Calculations on La2AuIn8 [P4/mmm] with DFT (r2SCAN) yield a DOS at the Fermi level (SOC included) of 0.42 per eV per atom.
Calculations on CB electrons in beta-K2CO3 [C2/c] with HSE06 with spin–orbit coupling yield a maximum PF/τ at room temperature of 3.2 ×10¹⁰ W/(m K² s), a maximum PF/τ at 600 K of 9.0 ×10¹⁰ W/(m K² s) and a maximum PF/τ at 900 K of 16 ×10¹⁰ W/(m K² s).
Calculations on SmNiGe [Pnma] with DFT (r2SCAN) yield an imaginary part of the interband dielectric function at 0.5 eV of 33, an imaginary part of the interband dielectric function at 0.75 eV of 20, an imaginary part of the interband dielectric function at 1 eV of 17, an imaginary part of the interband dielectric function at 1.25 eV of 22, an imaginary part of the interband dielectric function at 1.5 eV of 17 and an imaginary part of the interband dielectric function at 2 eV of 14.
Calculations on P4/mmm NbIr(101) on F-43m BN(110) with r2SCAN+rVV10 yield a shortest film–substrate distance of 2.09 Å and an interfacial dipole of -0.70 eV.
Calculations on TiPtCu4 [F-43m] (+1.5% shear strain between [110] and [001]) with PET-OMat-S (machine-learned potential) yield a lowest zone-center optical phonon frequency (negative if imaginary) of 70.24 cm-1.
With r2SCAN+rVV10, we obtain for In(101) on Zr-ended SrZrO3(101) (orthorhombic perovskite structure) (remark: this method failed a lab check: a work of adhesion's change between two substrates) an interface separation energy of 0.70 J m⁻² and a Wad (capped at 2γ_metal) of 0.70 J m⁻².
With DFT (r2SCAN), we obtain for CsRe(H3PO4)(HPO4)2 [P-1] a phonon free energy at 50 K of 136 meV/atom, a phonon free energy at 100 K of 134 meV/atom, a phonon free energy at 200 K of 125 meV/atom, a phonon free energy at 298 K of 111 meV/atom, a phonon free energy at 600 K of 41 meV/atom and a phonon free energy at 1000 K of -98 meV/atom.
With DFT (r2SCAN), we obtain for CaNi4In2 [I4/mcm] a width of the energy range where the principal components of Re ε differ in sign of 0.00 eV and an average interband contribution to Im(ε) in the 800–2500 nm range of 38.
Calculations on TiMnPt2Ga2 [P-3m1] with DFT (r2SCAN) yield an imaginary part of the interband dielectric function at 3 eV of 12 and an imaginary part of the interband dielectric function at 5 eV of 9.7.
Calculations on AgTaSe3 [Cmcm] with hybrid DFT (HSE06) yield a calculated smallest valence-to-conduction band separation at the same k-point of 0.38 eV, a calculated energy gap including spin-orbit interaction of 0.05 eV and a calculated minimum direct band gap with spin-orbit coupling of 0.26 eV.
With DFT (r2SCAN), we obtain for VMnCoIr [Pmmm] a shortest Mn–Co bond length of 2.55 Å and a shortest V–Ir bond length of 2.55 Å.
Calculations on RuRh4Pt4 [I4/mmm] with DFT (r2SCAN) yield a volume magnetization μ0M of 0.19 T and a spin polarization P at the Fermi energy of 30 %.
With r2SCAN+U, we obtain for TlCuFeF6 [C2] an energy above the convex hull of 38 meV/atom, a density of 4.91 g/cc and a spin-orbit-corrected formation energy per atom of -2.188 eV atom⁻¹.
Calculations on InTaO4 [C2/m] (at 300 K) with DFT (r2SCAN) yield a lattice thermal conductivity κL of 6.9 W/m-K, an isotopically pure lattice thermal conductivity of 6.9 W/m-K, a lattice thermal conductivity including grain-boundary scattering (100 nm grains) of 4.5 W/m-K, a thermal diffusivity of the lattice of 3.1 mm²/s, a constant-volume volumetric heat capacity ρc_v of 2.23 MJ/(m³ K) and a heat-capacity-weighted mean anharmonic linewidth relative to frequency (%) of 2.2.
With DFT (r2SCAN), we obtain for TiP [P6_3/mmc] a mean Bader basin volume V_Bader of Ti of 9.6 Å^3 and a mean Bader basin volume V_Bader of P of 21.4 Å^3.
With DFT (r2SCAN), we obtain for Sc3Ru2Ag [P4/mmm] an imaginary part of the interband dielectric function at 3 eV of 12 and an imaginary part of the interband dielectric function at 5 eV of 10.
With DFT (r2SCAN), we obtain for the (1 0 3) face of SrIr2GaSi [P4/nmm] a WF of 3.78 eV.
With DFT (r2SCAN), we obtain for Sc2S3 [R-3c] a mean Bader basin volume V_Bader of Sc of 10.2 Å^3 and a mean Bader basin volume V_Bader of S of 28.5 Å^3.
Calculations on Sr2Mg3Zn4Al [P-4m2] with DFT (r2SCAN) yield a Drude plasma frequency of 4.83 eV, a root-mean-square Fermi velocity of 6.20 ×10⁵ m/s, a ρ0 × λ of 14.2 ×10⁻¹⁶ Ω m², a lowest plasma frequency ωp of 3.38 eV, a maximum plasma frequency of 5.41 eV and a figure of merit ρλ along the optimal transport axis of 11.4 ×10⁻¹⁶ Ω m².
With DFT (r2SCAN), we obtain for CaCrO4 [I4_1/amd] an average Ca Bader charge of 1.66 e, an average Cr Bader charge of 2.20 e and an average O Bader charge of -0.97 e.
Calculations on Sc2B [R-3m] with DFT (r2SCAN) yield a density of 2.75 g/cc, a signed distance to the hull of all other phases (positive above) of 331 meV/atom and a cohesive energy of 4.87 eV atom⁻¹.
Calculations on the (10-10) surface of NF3 [P63] with r2SCAN+rVV10 yield an E_surf of 0.08 J m⁻².
Calculations on Pt3Cu [R-3m] with DFT (r2SCAN) yield an average interband contribution to Im(ε) in the 800–2500 nm range of 48.
With HSE06 with spin–orbit coupling, we obtain for valence-band holes in Zn2GeSiN4 [I-42m] a Seebeck coefficient S at T = 600 K and doping concentration 1e+18 cm⁻³ of 750 μV/K, a Seebeck coefficient S at T = 600 K and doping concentration 1e+19 cm⁻³ of 551 μV/K, a Seebeck coefficient S at T = 600 K and doping concentration 1e+20 cm⁻³ of 355 μV/K and a Seebeck coefficient S at T = 600 K and doping concentration 1e+21 cm⁻³ of 173 μV/K.